Computed values

Formula  Space group  Method  Remark  Electrons' part of the Pockels coefficient (r11) [pm/V]  Electrons' part of the Pockels coefficient (r32) [pm/V]  Electrons' part of the Pockels coefficient (r52) [pm/V]  Electrons' part of the Pockels coefficient (r62) [pm/V]  Electrons' part of the Pockels coefficient (r31) [pm/V]  Electrons' part of the Pockels coefficient (r63) [pm/V]
Ca2Bi10O17  P1, No. 1  r2SCAN and r2SCAN+rVV10  signs depend on the cell's orientation  0.19  -0.05  0.07  -0.21  0.10  0.06